1. CaSc2O4 (calcium scandate) (Fd-3m): DFT (r2SCAN) volume of the unit cell (Z = 8) 745.4 Å³
2. cadmium aluminum oxide (Cd2Al2O5) (R3m): MACE-MPA-0 (machine-learned potential) unit cell volume (hexagonal axes, 27 atoms) 326.6 Å³, volume per atom 12.10 Å³
3. CaAu4Al4 intermetallic (P4_2/nmc): DFT (r2SCAN) conventional cell volume 346.1 Å³, number of atoms in the cell 18, volume per atom 19.23 Å³
4. CsMnBr3 (cesium manganese tribromide) (P6_3/mmc): LDA+U (remark: not the ground state) cell volume V (Z = 2) 299.1 Å³, volume per atom 29.91 Å³